Calculated properties

crystal	symmetry	theory	result
SrMgCuSi2	I-4m2	DFT (r2SCAN)	incompressibility 69 GPa
MnCr2SbO8	Cmmm	r2SCAN+U	avg. Bader vol. (Mn) 6.7 Å3; avg. Bader vol. (Cr) 7.2 Å3; avg. Bader vol. (Sb) 8.8 Å3; avg. Bader vol. (O) 11.4 Å3